formula; space group; experimental value; method; result
C8H20N10Ni; P21/c; -; r2SCAN+rVV10; "energy above hull 80 meV/atom; cohesive energy 4.32 eV/atom; density 1.69 g/cm³"
CsKRb4Sb2; P-6m2; -; r2SCAN+rVV10; "energy above hull 41 meV/atom; cohesive energy 1.84 eV/atom; density 3.26 g/cm³; formation energy with spin-orbit coupling -0.513 eV/atom"
BCl2CsO3Zn2; R32; -; r2SCAN; "energy above hull 11 meV/atom; cohesive energy 4.37 eV/atom; density 3.14 g/cm³"
I6In2Pb; R3; -; r2SCAN+rVV10; "energy above hull 46 meV/atom; cohesive energy 2.49 eV/atom; density 5.42 g/cm³; formation energy with spin-orbit coupling -0.553 eV/atom"
S3SeW2; P-6m2; -; r2SCAN+rVV10; "energy above hull 10 meV/atom; cohesive energy 5.62 eV/atom; density 8.03 g/cm³; formation energy with spin-orbit coupling -0.807 eV/atom"
InRhBr6; C2; -; r2SCAN+rVV10; "energy above hull 0.0 meV/atom; cohesive energy 2.96 eV/atom; density 5.09 g/cm³"
Rb2SSb2Se3; P1; -; r2SCAN+rVV10; "energy above hull 21 meV/atom; cohesive energy 3.12 eV/atom; density 4.13 g/cm³; formation energy with spin-orbit coupling -0.807 eV/atom"
Na2CoP2O7; P42/mnm; -; r2SCAN+U; "energy above hull 11 meV/atom; density 3.01 g/cm³"
F8Sb2Zn; C2/m; -; r2SCAN+rVV10; "energy above hull 24 meV/atom; cohesive energy 3.82 eV/atom; density 4.93 g/cm³; formation energy with spin-orbit coupling -2.507 eV/atom"
LaMn5O13Sr4; P2/m; -; r2SCAN+U; "energy above hull 14 meV/atom; density 5.62 g/cm³"
HRb3Se; Pm-3m; -; r2SCAN+rVV10; "energy above hull 26 meV/atom; cohesive energy 2.35 eV/atom; density 3.63 g/cm³"
Rb4IBr2Cl; Imma; -; r2SCAN+rVV10; "energy above hull 20 meV/atom; cohesive energy 3.10 eV/atom; density 3.35 g/cm³; formation energy with spin-orbit coupling -1.965 eV/atom"
skutterudite CeP12Ru4; -; -; r2SCAN; "energy above hull 0.0 meV/atom; cohesive energy 4.88 eV/atom; density 5.80 g/cm³"
H4MgSr; Cmc21; -; r2SCAN; "energy above hull 0.0 meV/atom; cohesive energy 2.63 eV/atom; density 2.59 g/cm³"
Ca3Ge3Mn2O12 garnet; I41/a; Ca3Ge3Mn2O12 (garnet, Ia-3d): density = 4.54 g/cm³ (X-ray density); r2SCAN+U; "energy above hull 0.0 meV/atom; density 4.53 g/cm³"
S6Sn2Te; P-31m; -; r2SCAN+rVV10; "energy above hull 38 meV/atom; cohesive energy 3.41 eV/atom; density 4.32 g/cm³; formation energy with spin-orbit coupling -0.301 eV/atom"